Boltzmann equation in PET-MAD, on a structure that the potential relaxed and DFT didn't run on Ba9Cd4Sb8Te in Pbam, temperature: 300 finished: directionally averaged lattice contribution to the thermal conductivity at 300 K (MLFF + BTE) = 0.35 W/(m K), κ_L along the highest-κ_L direction (BTE, MLIP, 300 K) = 0.48 W/(m K), lowest principal lattice thermal conductivity (LTC) at 300 K from a phonon BTE calculation with a machine learning potential (MLP) = 0.27 W/(m K), κ_ph anisotropy ratio (max/min, 300 K, MLFF + BTE) = 1.74, isotropic average of κ_l at 300 K in the absence of isotopic disorder (MLFF-based Boltzmann transport calculation) = 0.35 W/(m K), average phonon linewidth-to-frequency ratio at 300 K from the Boltzmann transport equation with a machine-learned interatomic potential = 6.41 %
Boltzmann equation in PET-MAD, on a structure that the potential relaxed and DFT didn't run on LiScTiO4 in P4122, temperature: 300 finished: directionally averaged lattice contribution to the thermal conductivity at 300 K (MLFF + BTE) = 4.83 W/(m K), κ_L along the highest-κ_L direction (BTE, MLIP, 300 K) = 5.61 W/(m K), lowest principal lattice thermal conductivity (LTC) at 300 K from a phonon BTE calculation with a machine learning potential (MLP) = 4.45 W/(m K), κ_ph anisotropy ratio (max/min, 300 K, MLFF + BTE) = 1.26, isotropic average of κ_l at 300 K in the absence of isotopic disorder (MLFF-based Boltzmann transport calculation) = 4.85 W/(m K), average phonon linewidth-to-frequency ratio at 300 K from the Boltzmann transport equation with a machine-learned interatomic potential = 4.12 %
Boltzmann equation in PET-MAD, on a structure that the potential relaxed and DFT didn't run on ZnAl2SiAs4 in P-42m, temperature: 300 finished: directionally averaged lattice contribution to the thermal conductivity at 300 K (MLFF + BTE) = 36.83 W/(m K), κ_L along the highest-κ_L direction (BTE, MLIP, 300 K) = 38.07 W/(m K), lowest principal lattice thermal conductivity (LTC) at 300 K from a phonon BTE calculation with a machine learning potential (MLP) = 36.21 W/(m K), κ_ph anisotropy ratio (max/min, 300 K, MLFF + BTE) = 1.05, isotropic average of κ_l at 300 K in the absence of isotopic disorder (MLFF-based Boltzmann transport calculation) = 38.42 W/(m K), average phonon linewidth-to-frequency ratio at 300 K from the Boltzmann transport equation with a machine-learned interatomic potential = 0.40 %
Boltzmann equation in PET-MAD, on a structure that the potential relaxed and DFT didn't run on BaFe3NiAs12 in R-3, temperature: 300, grain: 50 finished: directionally averaged lattice contribution to the thermal conductivity at 300 K (MLFF + BTE) = 10.84 W/(m K), κ_L along the highest-κ_L direction (BTE, MLIP, 300 K) = 11.31 W/(m K), lowest principal lattice thermal conductivity (LTC) at 300 K from a phonon BTE calculation with a machine learning potential (MLP) = 10.61 W/(m K), κ_ph anisotropy ratio (max/min, 300 K, MLFF + BTE) = 1.07, isotropic average of κ_l at 300 K in the absence of isotopic disorder (MLFF-based Boltzmann transport calculation) = 10.89 W/(m K), average phonon linewidth-to-frequency ratio at 300 K from the Boltzmann transport equation with a machine-learned interatomic potential = 0.43 %
Boltzmann equation in PET-MAD, on a structure that the potential relaxed and DFT didn't run on LiYF4 in P4/nbm, temperature: 300 finished: directionally averaged lattice contribution to the thermal conductivity at 300 K (MLFF + BTE) = 7.61 W/(m K), κ_L along the highest-κ_L direction (BTE, MLIP, 300 K) = 9.16 W/(m K), lowest principal lattice thermal conductivity (LTC) at 300 K from a phonon BTE calculation with a machine learning potential (MLP) = 4.51 W/(m K), κ_ph anisotropy ratio (max/min, 300 K, MLFF + BTE) = 2.03, isotropic average of κ_l at 300 K in the absence of isotopic disorder (MLFF-based Boltzmann transport calculation) = 7.65 W/(m K), average phonon linewidth-to-frequency ratio at 300 K from the Boltzmann transport equation with a machine-learned interatomic potential = 2.60 % [experiment: LiYF4 (I41/a): thermal conductivity = 6 W/(m K) (single crystal)]